1. cubic cesium lead tribromide: LDA unit-cell volume 192.3 Å³, number of atoms in the cell 5, volume per atom 38.46 Å³
2. cubic Laves phase Rh2La: PET-MAD-S 1.6 (machine-learned potential) unit-cell volume 450.7 Å³, number of atoms in the cell 24
3. Ba2ZnAsN in P4/mmm: r2SCAN+rVV10 unit-cell volume (5 atoms) 124.9 Å³
4. PdRhVS4 in #74: r2SCAN unit-cell volume 490.3 Å³, number of formula units Z 4
5. α-tin in #227: PET-OMAD-S (machine-learned potential) unit-cell volume 278.3 Å³, number of atoms in the cell 8
6. La4PN3 in Pm-3m: PBE unit-cell volume 169.4 Å³, number of formula units Z 1
7. BiInTe3 in #160: PET-OMAD-S (machine-learned potential) unit-cell volume (hexagonal axes) 462.5 Å³, number of atoms in the cell 15
8. PtVO3 in #2: r2SCAN+U unit-cell volume 117.0 Å³, number of formula units Z 2
9. TiWO4 in I-4m2: rev-vdW-DF2 unit-cell volume 132.0 Å³, number of formula units Z 2, volume per atom 11.00 Å³
10. PtCu in #63: PET-OMat-S (machine-learned potential) unit-cell volume 110.7 Å³, number of atoms in the cell 8
11. Nb3Rh8Pd5 in C2/m: r2SCAN unit-cell volume (64 atoms) 937.0 Å³
12. MgZn5O6 in P3m1: PET-MAD-S 1.6 (machine-learned potential) unit-cell volume 141.6 Å³, number of atoms in the cell 12, volume per atom 11.80 Å³
13. HfGe2 in Cmcm: SevenNet-0 (machine-learned potential) unit-cell volume (Z = 4) 218.1 Å³
14. Rb2NaP in P63/mmc: SevenNet-0 (machine-learned potential) unit-cell volume 278.7 Å³, number of atoms in the cell 8
15. Hf2Zr2CN3 in P3m1: SevenNet-l3i5 (machine-learned potential) unit-cell volume 98.37 Å³, number of formula units Z 1
16. vacancy-ordered double perovskite cesium hexaiodostannate: SCAN unit-cell volume 1633 Å³, number of formula units Z 4
17. HfMoFe in #74: SevenNet-0 (machine-learned potential) unit-cell volume (Z = 4) 193.5 Å³
18. Cs2KInCl4 in #8: r2SCAN unit-cell volume (Z = 2) 608.0 Å³
19. Ti3Pt7Cu4 in #65: r2SCAN unit-cell volume 395.1 Å³, number of formula units Z 2
20. HgInGaTe4 in #82: PET-OMAD-S (machine-learned potential) unit-cell volume (14 atoms) 454.0 Å³
21. Y2VSbO8 in #119: PBEsol unit-cell volume (Z = 2) 332.6 Å³
22. NiS (nickel monosulfide) in #131: LDA unit-cell volume (4 atoms) 59.22 Å³, volume per atom 14.81 Å³
23. Ag3SbO3 in P-31m: r2SCAN+rVV10 unit-cell volume 210.3 Å³, number of formula units Z 2, volume per atom 15.02 Å³
24. Si3C2Ge in P3m1: r2SCAN unit-cell volume 156.7 Å³, number of formula units Z 2
25. Mg3PbSe4 in #215: PET-OMat-S+D3(BJ) (machine-learned potential) unit-cell volume 231.9 Å³, number of atoms in the cell 8
26. Cd2Hg2STe3 in R3m: SevenNet-l3i5 (machine-learned potential) unit-cell volume (hexagonal axes) 818.9 Å³, number of formula units Z 3
27. AgBr3 in #166: rSCAN unit-cell volume (hexagonal axes, 12 atoms) 377.3 Å³, volume per atom 31.44 Å³
28. MgSn3 in #221: SCAN unit-cell volume (4 atoms) 100.9 Å³, volume per atom 25.22 Å³
29. Ga6Se5S in P3m1: r2SCAN+D3(BJ)-ATM unit-cell volume (Z = 1) 290.5 Å³
30. TaWMoAs3 in #146: LAK unit-cell volume (hexagonal axes, 18 atoms) 305.0 Å³
31. TaMo7 in #229: LDA unit-cell volume 243.9 Å³, number of atoms in the cell 16, volume per atom 15.24 Å³
32. In2Te5 (diindium pentatelluride) in #12: HSE06+D3(BJ) unit-cell volume 444.6 Å³, number of formula units Z 2, volume per atom 31.75 Å³